Simulation summary

| Formula | Space group | Theory | Remark | Result |
|---|---|---|---|---|
| Pd2TiTe2 | I-42d | perturbation theory for the dielectric response (r²SCAN) | - | clamped-ion dielectric constant ε∞ for polaron modeling 18.71 |
| β-potassium bismuth sulfide | - | r²SCAN | doubtful | harmonic mean of the directional hole effective masses 1.677 m_e |
| Ba2Bi | I4/mmm | r²SCAN+rVV10 | - | solar absorptance of a flat surface 66 %; −Re(ε)/Im(ε) at a wavelength of 800 nm 0.00 |
| barium praseodymium manganese sulfide BaPr₂MnS₅ | No. 140 | a test of r²SCAN's magnetic order (no splitting calculated) | - | average altermagnetic splitting ⟨ΔE⟩ from HSE06 0.000 eV |